Na3LiHf2Te6 in C2/m; r2SCAN+rVV10; electrons per atom (filled shells, Hf 5d): 2.7; electrons per atom (filled shells, Te 5s): 1.8; band centre from the valence band top (filled shells, Te 5s): -10.70 eV; electrons per atom (filled shells, Te 5p): 4.8; band centre from the valence band top (filled shells, Te 5p): -2.25 eV